Computed values

crystal	symmetry	functional	result
Ru2CuAl3	P-3m1	DFT-r2SCAN	conventional cell volume 78.30 Å³; number of atoms in the cell 6
CuNi2CrO6	R3	r2SCAN+U	conventional cell volume (hexagonal axes, Z = 3) 281.4 Å³
HfRuCoNi	F-43m	PBE+rVV10L	cell volume V 225.4 Å³; number of atoms in the cell 16; volume per atom 14.09 Å³
Al5PAs4	R3m	DFT-PBE	cell volume V (hexagonal axes, 30 atoms) 689.5 Å³
RhPS	R3	DFT-r2SCAN	volume of the conventional unit cell (hexagonal axes) 545.8 Å³; number of atoms in the cell 36; volume per atom 15.16 Å³
SrCdWMoO8	I-4	DFT-PBEsol	cell volume V 318.9 Å³; number of formula units Z 2; volume per atom 13.29 Å³
Ir3Ni4	I4/mmm	DFT-PBEsol	unit-cell volume 168.8 Å³; number of formula units Z 2
lanthanum zirconate pyrochlore	-	MACE-MPA-0 (machine-learned potential)	cell volume V 1289 Å³; number of atoms in the cell 88
In2Al2As3P	Amm2	DFT-PBE	conventional cell volume (16 atoms) 409.2 Å³
LuYIr6B3C	P-6m2	RPBE	unit cell volume 163.2 Å³; number of atoms in the cell 12
LaMoN2	R-3m	DFT-PBEsol	unit-cell volume (hexagonal axes) 151.3 Å³; number of formula units Z 3; volume per atom 12.61 Å³
CsTiCl3 (cesium titanium trichloride)	C2/m	r2SCAN+U+rVV10	conventional cell volume 1113 Å³; number of formula units Z 8